At the PBEsol level, Ce2Li2O2TeS (space group Imma, No. 74) shows a unit cell volume (Z = 4) of 577.6 Å³.
According to r2SCAN+rVV10, Cs2SrMgBi2 (space group Pccm) has a cell volume V of 518.8 Å³ and a number of formula units Z of 2.